DFT results

r2SCAN+rVV10 predicts that strontium selenogallate (SrGa2Se4) in Cccm has a vibrational entropy at 50 K of 37.1 J/(mol K), a vibrational entropy at 100 K of 101.5 J/(mol K), a vibrational entropy at 200 K of 198.8 J/(mol K), a vibrational entropy at 298 K of 263.2 J/(mol K), a vibrational entropy at 600 K of 382.2 J/(mol K) and a vibrational entropy at 1000 K of 470.4 J/(mol K).